| Crystal | Space group | System | Functional | Mean electronic dielectric constant ε$_∞$ | Direction-averaged n(0) |
|---|---|---|---|---|---|
| orthorhombic Mg$_2$SnO$_4$ | No. 36 | at 5 GPa | N12 | 3.587 | 1.894 |